| formula | symmetry | case | functional | remark | result |
|---|---|---|---|---|---|
| Sr3Ga2Sn3 | No. 63 | - | HSE06 | - | calculated bandgap energy 0.00 eV |
| crystalline Mo3YC4 electrode on amorphous ZrO2, with 4.5 O/nm² at the interface | - | - | r2SCAN with HSE06 band edges | a learned potential made the glass; doubtful | barrier height Φ_Bp 3.855 eV |
| face-centered cubic Pd (100)/rhombohedral CuRhO2 (01-12) | - | - | r2SCAN+rVV10 | this method failed a lab check: work of separation | work of interfacial separation 2.34 J m-2 |
| C2H8ClNS | No. 14 | - | r2SCAN+rVV10 shifted to the HSE06 gap | - | RI (long-wavelength limit) 1.67; ε_∞ 2.78; real refractive index (589 nm) 1.69; long-wavelength birefringence 0.062; double refraction for 589 nm light 0.066; reciprocal dispersive power 46 |
| Ca3BiO3Cl3 | No. 62 | - | r2SCAN | - | principal EFG component V_zz at the Bi site -66.4 ×10²¹ V/m²; electric field gradient asymmetry η at the bismuth nucleus 0.13; unsigned quadrupole coupling constant (QCC) of Bi 677 MHz; Bi NQR frequency ν_NQR (highest line) 113 MHz |
| WO(Se2O5)(SeO3) | Cc | - | r2SCAN+rVV10 shifted to the HSE06 gap | - | threshold energy for direct absorption of 1 per micrometer 3.73 eV; calculated E_onset − E_g 0.16 eV; threshold energy for direct absorption of 10 per micrometer 4.23 eV; α_direct at λ = 589 nm 0.00 per μm; ideal PCE at 0.5 μm absorber thickness (direct transitions only) 0.4 % |
| TiTaO4 | Pc | - | r2SCAN+U | - | rigidity modulus 81 GPa; Young's modulus (Y) 215 GPa |
| CoPd5P | No. 123 | - | r2SCAN | - | principal EFG component V_zz at the Co site -2.02 ×10²¹ V/m²; electric field gradient asymmetry η at the cobalt nucleus 0.00; unsigned quadrupole coupling constant (QCC) of Co 20.5 MHz; Co NQR frequency ν_NQR (highest line) 4.40 MHz; principal EFG component V_zz at the P site 0.55 ×10²¹ V/m²; electric field gradient asymmetry η at the phosphorus nucleus 0.00 |
| La2Cu2AsO2Se | P4mm | - | r2SCAN | - | per-atom electron population of the occupied As(4s) states 1.7; barycentre of the filled part of the As 4s band referenced to the Fermi energy -10.94 eV; per-atom electron population of the occupied As(4p) states 4.0; barycentre of the filled part of the As 4p band referenced to the Fermi energy -2.70 eV; per-atom electron population of the occupied O(2p) states 4.6; barycentre of the filled part of the O 2p band referenced to the Fermi energy -3.58 eV |
| Sm6O6TeS2 | No. 162 | - | HSE06 | - | net magnetization 2.00 μ_B/atom |
| Hf6PdIn2 | No. 189 | V_In× defect, 27-atom cell, μ_i = μ_i(pure element) | PBEsol | - | formation energy 2.56 eV |
| wolframite-type MgWO4 | P2/c | holes | r2SCAN+SOC | - | thermoelectric power (TEP) at 900 K with doping of 1e+18 per cubic centimetre 869 uV/K; thermoelectric power (TEP) at 900 K with doping of 1e+19 per cubic centimetre 670 uV/K; thermoelectric power (TEP) at 900 K with doping of 1e+20 per cubic centimetre 472 uV/K; thermoelectric power (TEP) at 900 K with doping of 1e+21 per cubic centimetre 274 uV/K |
| 3R-CuRhO2 | - | Co_Rh defect | HSE06 | - | (−1/0) thermodynamic transition level above the valence band edge 0.84 eV; (−1/0) thermodynamic transition level below the conduction band edge 1.41 eV |
| ZnP4 | No. 92 | S_P defect, Wyckoff site 8b, x = 0.01, y = 0.9, z = 0.13, growth conditions minimizing the defect formation energy | r2SCAN with HSE06 band edges | - | defect formation energy ΔH_D,q (q = +1, E_F = E_V) 0.28 eV; defect formation energy ΔH_D,q (q = 0, E_F = E_V) 1.48 eV; defect formation energy ΔH_D,q (q = -1, E_F = E_V) 2.46 eV |
| La4GeBiSe2 | No. 10 | - | r2SCAN+rVV10 | - | barycentre of the filled part of the Ge 4p band referenced to the Fermi energy -1.30 eV; per-atom electron population of the occupied Bi(6s) states 1.5; barycentre of the filled part of the Bi 6s band referenced to the Fermi energy -10.71 eV; per-atom electron population of the occupied Bi(6p) states 3.6; barycentre of the filled part of the Bi 6p band referenced to the Fermi energy -2.15 eV; per-atom electron population of the occupied Se(4p) states 4.6 |
| PbLaCoSbO6 | No. 7 | - | r2SCAN+U | - | per-atom electron population of the occupied La(4f) states 0.2; occupied La 4f band center relative to the valence band maximum -2.44 eV; per-atom electron population of the occupied Co(3d) states 7.2; occupied Co 3d band center relative to the valence band maximum -2.76 eV; per-atom electron population of the occupied Sb(5s) states 0.7; occupied Sb 5s band center relative to the valence band maximum -8.57 eV |